Crystal	Symmetry	Method	Isochoric heat capacity (50 K) [J/(mol K)]	Isochoric heat capacity (100 K) [J/(mol K)]	Isochoric heat capacity (200 K) [J/(mol K)]	Isochoric heat capacity (298 K) [J/(mol K)]	Isochoric heat capacity (600 K) [J/(mol K)]	Isochoric heat capacity (1000 K) [J/(mol K)]	observed
Mg2HgSe3	Cc	r²SCAN+rVV10	55.2	96.0	130.2	139.8	147.0	148.8	-
trigonal TiBr2	P-3m1, No. 164	r²SCAN+U+rVV10	28.8	53.1	67.8	71.4	74.1	74.4	heat capacity 78.7 J/(mol K) (298 K)